DFT results

r²SCAN with HSE06 band edges gives the oxygen vacancy (VO) in O4 Sn1 Zn2 (#65) (lattice site 4j, frac. coords. 0 0.28 0.5, grown under conditions where the defect forms most readily) (remark: further charges may be stable) a formation energy (charge +2, Fermi level at VBM) of -2.71 eV, a formation energy (charge +1, Fermi level at VBM) of -0.73 eV and a formation energy (charge 0, Fermi level at VBM) of 1.01 eV.
r²SCAN with HSE06 band edges gives a sodium atom occupying a strontium lattice site (NaSr) in Li4 P2 Sr1 (#166) (in the growth limit that most favours this defect) a formation energy (charge 0, Fermi level at VBM) of 0.96 eV and a formation energy (charge -1, Fermi level at VBM) of 1.01 eV.
r²SCAN with HSE06 band edges gives Y vacancy in γ-Y2Si2O7 (P21/c) (in the growth that favours it most) a formation energy (charge +1, Fermi level at VBM) of 5.71 eV, a formation energy (charge 0, Fermi level at VBM) of 7.01 eV, a formation energy (charge -2, Fermi level at VBM) of 9.67 eV and a formation energy (charge -3, Fermi level at VBM) of 12.51 eV.
r²SCAN with HSE06 band edges predicts that an aluminum interstitial (Al_i) in ordered In0.5Al0.5N (#26) (μi fixed by the host's decomposition phases) (remark: further charges may be stable) has a formation energy (charge +3, Fermi level at VBM) of 0.28 eV.
r²SCAN+rVV10 with HSE06 band edges gives an oxygen interstitial (O_i) in O3 Sn1 Ti1 (#11) (in the growth limit that most favours this defect) a formation energy (charge -2, Fermi level at VBM) of 4.65 eV.
r²SCAN with HSE06 band edges gives hydrogen at an interstitial site (H_i) in reidite (ZrSiO4) (in the growth limit that most favours this defect) a formation energy (charge +1, Fermi level at VBM) of -1.45 eV and a formation energy (charge -1, Fermi level at VBM) of 7.79 eV.
r²SCAN with HSE06 band edges predicts that the sulfur vacancy (VS) in Cu2 Hg1 S2 Si1 Te2 (#5) (in the growth limit that most favours this defect) (remark: further charges may be stable) has a formation energy (charge +2, Fermi level at VBM) of 1.20 eV and a formation energy (charge 0, Fermi level at VBM) of 0.95 eV.
r²SCAN with HSE06 band edges predicts that an erbium atom occupying a calcium lattice site (ErCa) in Ca1 O4 Se1 (#88) (μi fixed by the host's decomposition phases) (remark: further charges may be stable) has a formation energy (charge +1, Fermi level at VBM) of -2.38 eV.